First-principles data

[r²SCAN] BiCd2HfO6 (space group R3): spontaneous magnetization = 0.076 T, spin polarisation at the Fermi level = 21 %
[r²SCAN+rVV10] Y4C5(010) (Pbam)/BN(0001) (P63/mmc) stack: shortest distance across the interface = 1.69 Å, interface dipole potential step ΔV = -0.183 eV
[r²SCAN] Ni2Ir (space group Cmcm): g(EF) = 1.28 per eV per atom
[vdW-DF-cx] Ti4MoIr3 (space group I4/mmm): ΔEf = -0.83 eV/atom
[r²SCAN] PbAsF5 (space group P1): calculated VBM–CBM gap = 4.73 eV
[r²SCAN] CsSc16N16 (space group Cmmm): density ρ = 3.96 g cm⁻³, energy above the convex hull of competing phases = 91 meV atom⁻¹, crystal binding energy relative to isolated atoms = 6.32 eV/atom, density of states at the Fermi level = 0.08 per eV per atom
[r²SCAN] LaNi2Zn5 (space group Immm): Bader partial charge averaged over La sites = 1.46 e, Bader partial charge averaged over Ni sites = -0.65 e, Bader partial charge averaged over Zn sites = -0.03 e
[r²SCAN + SOC] Fe5As (space group Cmmm): magnetocrystalline anisotropy constant = 0.93 MJ/m³, MAE = 0.086 meV per magnetic atom, magnetic hardness parameter = 0.51, theoretical (BH)_max = 893 kJ/m³, net spin magnetization = 2.12 T
[r²SCAN+U] Rb2CuCr4O14·2H2O (space group P-1): magnetic moment on the copper atom = 0.75 Bohr magnetons
[DD-r²SCANH] BN (space group F-43m): DD-r²SCANH Eg(min. direct) − Eg(fundamental) = 4.89 eV
[r²SCAN] ZrNb3V8 (space group P3m1): avg. Bader vol. (Zr) = 15.0 Å^3, avg. Bader vol. (Nb) = 17.7 Å^3, avg. Bader vol. (V) = 14.6 Å^3
[SOGGA11] CsIrS2 (space group P63/mmc): calculated VBM–CBM gap = 1.18 eV
[DFT-LDA] V2NiSi2 (space group P4/mbm): volume = 12.1 A^3/atom
[r²SCAN] cubic Zr2C, (110) facet, terminated by a half-occupied layer of C over Zr: surface energy = 2.50 J/m2
[r²SCAN] La4Y4Sc (space group I4/mmm): electric field gradient (EFG) Vzz at scandium nuclei = -1.68 ×10²¹ V/m², (Vxx − Vyy)/Vzz at the Sc site = 0.00, Sc quadrupolar coupling constant CQ (absolute value) = 8.93 MHz, highest nuclear quadrupole resonance frequency of scandium = 1.91 MHz
[r²SCAN] Cu2MgO4 (space group I41/amd), at 300 K: median speed of heat-carrying phonons along the lowest-κ direction = 2.0 km/s, κ-weighted median phonon lifetime for transport along the least conductive direction = 25 ps